r2SCAN+rVV10 predicts that AgCN4H4 in P-1 has an elastic stiffness constant C44 of 7.3 GPa, an elastic stiffness constant C55 of 9.5 GPa, an elastic stiffness constant C66 of 16.9 GPa, an elastic stiffness constant C14 of -0.5 GPa, an elastic stiffness constant C15 of -5.9 GPa and an elastic stiffness constant C16 of 1.2 GPa.

DFT-r2SCAN gives GdAuSn in P63mc an elastic stiffness constant C11 of 158 GPa, an elastic stiffness constant C12 of 78.8 GPa, an elastic stiffness constant C13 of 47.4 GPa, an elastic stiffness constant C33 of 115 GPa and an elastic stiffness constant C44 of 54.8 GPa.

DFT-r2SCAN gives F6 Ga2 Mg1 in C2/c an elastic stiffness constant C11 of 68.9 GPa, an elastic stiffness constant C12 of 25.2 GPa, an elastic stiffness constant C13 of 31.6 GPa, an elastic stiffness constant C22 of 28.6 GPa, an elastic stiffness constant C23 of 12.4 GPa and an elastic stiffness constant C33 of 104 GPa.

DFT-r2SCAN predicts that Au1 Pt2 Zn4 in Cmmm has an elastic stiffness constant C44 of 11.8 GPa, an elastic stiffness constant C55 of 43.1 GPa and an elastic stiffness constant C66 of 63.0 GPa.

DFT-r2SCAN predicts that bismuth titanate (Bi4Ti3O12) in C2/m has an elastic stiffness constant C11 of 208 GPa, an elastic stiffness constant C12 of 51.6 GPa, an elastic stiffness constant C13 of 58.5 GPa, an elastic stiffness constant C22 of 228 GPa, an elastic stiffness constant C23 of 67.6 GPa and an elastic stiffness constant C33 of 132 GPa.

r2SCAN+U predicts that As2 Cr1 O8 Sr1 in C2/m has an elastic stiffness constant C46 of -13.6 GPa.

DFT-r2SCAN gives Bi3 Pd12 Y1 in P4/mmm an elastic stiffness constant C11 of 188 GPa, an elastic stiffness constant C12 of 110 GPa, an elastic stiffness constant C13 of 122 GPa, an elastic stiffness constant C33 of 180 GPa, an elastic stiffness constant C44 of 52.6 GPa and an elastic stiffness constant C66 of 39.2 GPa.

r2SCAN+rVV10 predicts that Al2 As4 Ca1 Sr2 in C2/m has an elastic stiffness constant C11 of 91.7 GPa, an elastic stiffness constant C12 of 21.9 GPa, an elastic stiffness constant C13 of 22.0 GPa, an elastic stiffness constant C22 of 119 GPa, an elastic stiffness constant C23 of 26.2 GPa and an elastic stiffness constant C33 of 99.6 GPa.